DFT results

* LiCu2VO4 in I-42m, temperature: 600, bands: hse06, carriers: holes, doping: 19: AMSET without the carriers' screening of phonons (r2SCAN's bands fitted to HSE06's, with spin-orbit coupling) mobility of holes at 600 K by AMSET 1 cm²/(V s), mobility of holes at 600 K by AMSET along the second-best axis 1 cm²/(V s), share of polar phonons in the pure crystal's scattering of holes at 600 K 87 %, rate at which polar phonons scatter holes in the pure crystal at 600 K 271.1 per ps, mobility with 10¹⁹ holes per cm³ at 600 K by AMSET 1 cm²/(V s), conductivity with 10¹⁹ holes per cm³ at 600 K by AMSET 1 S/cm